DFT results

Crystal  Space group  System  Method  Result
Ba2N  R-3m  -  r2SCAN  resistivity–mean free path product in the basal plane 27.02 10⁻¹⁶ Ω m²; ρλ figure of merit for c-axis transport 216.5 10⁻¹⁶ Ω m²
γ-MoC  P-6m2  at 20 GPa  r2SCAN  resistivity–mean free path product in the basal plane 15.35 10⁻¹⁶ Ω m²; ρλ figure of merit for c-axis transport 19.12 10⁻¹⁶ Ω m²
fcc Pd  -  uniaxial strain ε = +1.2% along [001]  r2SCAN  resistivity–mean free path product in the basal plane 4.486 10⁻¹⁶ Ω m²; ρλ figure of merit for c-axis transport 4.464 10⁻¹⁶ Ω m²; energy difference ΔE with respect to the unstrained lattice 0.437 meV/atom; uniaxial stress (+ tensile, − compressive) 0.832 GPa
γ-TiAl  P4/mmm, No. 123  at 6 GPa  r2SCAN  resistivity–mean free path product in the basal plane 8.217 10⁻¹⁶ Ω m²; ρλ figure of merit for c-axis transport 10.39 10⁻¹⁶ Ω m²
fcc Cu  -  +0.8% biaxial strain parallel to (001)  RPBE  resistivity–mean free path product in the basal plane 6.924 10⁻¹⁶ Ω m²; ρλ figure of merit for c-axis transport 6.975 10⁻¹⁶ Ω m²; energy difference ΔE with respect to the unstrained lattice 0.323 meV/atom; direction-averaged in-plane stress σip (positive for tension) 0.670 GPa
face-centered cubic Ag  -  -3% (001) biaxial strain, out-of-plane dimension fixed  WC  resistivity–mean free path product in the basal plane 8.179 10⁻¹⁶ Ω m²; ρλ figure of merit for c-axis transport 8.135 10⁻¹⁶ Ω m²; energy difference ΔE with respect to the unstrained lattice 25.28 meV/atom; direction-averaged in-plane stress σip (positive for tension) -8.703 GPa
MoRu₂  I4/mmm, No. 139  -  r2SCAN  resistivity–mean free path product in the basal plane 4.190 10⁻¹⁶ Ω m²; ρλ figure of merit for c-axis transport 5.262 10⁻¹⁶ Ω m²
AlB2-type MgB2  P6/mmm  -1.6% uniaxial strain along [0001]  PBEsol  resistivity–mean free path product in the basal plane 8.546 10⁻¹⁶ Ω m²; ρλ figure of merit for c-axis transport 9.665 10⁻¹⁶ Ω m²; energy difference ΔE with respect to the unstrained lattice 2.084 meV/atom; uniaxial stress (+ tensile, − compressive) -4.650 GPa
delta-AuSn  -  -  r2SCAN  resistivity–mean free path product in the basal plane 10.48 10⁻¹⁶ Ω m²; ρλ figure of merit for c-axis transport 12.05 10⁻¹⁶ Ω m²
epsilon-TiH2  I4/mmm  -  PBEsol  resistivity–mean free path product in the basal plane 15.78 10⁻¹⁶ Ω m²; ρλ figure of merit for c-axis transport 13.54 10⁻¹⁶ Ω m²
ordered W₀.₅Mo₀.₅N  P6̄m2, No. 187  -  PBEsol  resistivity–mean free path product in the basal plane 5.969 10⁻¹⁶ Ω m²; ρλ figure of merit for c-axis transport 4.701 10⁻¹⁶ Ω m²
TaHfCN  P4/mmm, No. 123  -  PBEsol  resistivity–mean free path product in the basal plane 7.489 10⁻¹⁶ Ω m²; ρλ figure of merit for c-axis transport 6.954 10⁻¹⁶ Ω m²
AuCu3-type YPt₃  -  +1% biaxial strain parallel to (001)  r2SCAN  resistivity–mean free path product in the basal plane 11.07 10⁻¹⁶ Ω m²; ρλ figure of merit for c-axis transport 11.05 10⁻¹⁶ Ω m²; energy difference ΔE with respect to the unstrained lattice 2.564 meV/atom; direction-averaged in-plane stress σip (positive for tension) 2.368 GPa
TiRhCoAl  P4mm, No. 99  -  r2SCAN  resistivity–mean free path product in the basal plane 10.81 10⁻¹⁶ Ω m²; ρλ figure of merit for c-axis transport 43.58 10⁻¹⁶ Ω m²
sudburyite (PdSb)  P6₃/mmc, No. 194  +3% biaxial strain parallel to (0001)  PBEsol  resistivity–mean free path product in the basal plane 9.121 10⁻¹⁶ Ω m²; ρλ figure of merit for c-axis transport 11.22 10⁻¹⁶ Ω m²; energy difference ΔE with respect to the unstrained lattice 18.81 meV/atom; direction-averaged in-plane stress σip (positive for tension) 4.858 GPa
Ti  P6/mmm  -0.5% biaxial strain in the (0001) plane  PBEsol  resistivity–mean free path product in the basal plane 12.55 10⁻¹⁶ Ω m²; ρλ figure of merit for c-axis transport 15.29 10⁻¹⁶ Ω m²; energy difference ΔE with respect to the unstrained lattice 0.680 meV/atom; direction-averaged in-plane stress σip (positive for tension) -1.350 GPa
NiCu₃  P6̄m2, No. 187  -  r2SCAN  resistivity–mean free path product in the basal plane 6.126 10⁻¹⁶ Ω m²; ρλ figure of merit for c-axis transport 11.14 10⁻¹⁶ Ω m²
PdTe2  P-3m1  -0.8% biaxial strain in the (0001) plane  PBEsol  resistivity–mean free path product in the basal plane 12.57 10⁻¹⁶ Ω m²; ρλ figure of merit for c-axis transport 13.14 10⁻¹⁶ Ω m²; energy difference ΔE with respect to the unstrained lattice 1.228 meV/atom; direction-averaged in-plane stress σip (positive for tension) -1.014 GPa
ZrS  P4/nmm, No. 129  -  r2SCAN  resistivity–mean free path product in the basal plane 6.761 10⁻¹⁶ Ω m²; ρλ figure of merit for c-axis transport 22.31 10⁻¹⁶ Ω m²
RuCu₂Al  P3̄m1, No. 164  -  PBEsol  resistivity–mean free path product in the basal plane 6.898 10⁻¹⁶ Ω m²; ρλ figure of merit for c-axis transport 10.02 10⁻¹⁶ Ω m²; VRH Poisson's ratio 0.320; longitudinal acoustic velocity (polycrystalline average) 5.800 km/s; S-wave velocity of the polycrystalline material 2.983 km/s; θD from elastic constants 425.8 K
RuVN2  P-6m2  on the lattice of TaVN2  r2SCAN  resistivity–mean free path product in the basal plane 8.233 10⁻¹⁶ Ω m²; ρλ figure of merit for c-axis transport 6.703 10⁻¹⁶ Ω m²